Computed values

- SrRu2Al9 [P6/mmm, hexagonal]: DFT (r2SCAN) average interband dielectric loss factor ε″ over the 800–2500 nm band 22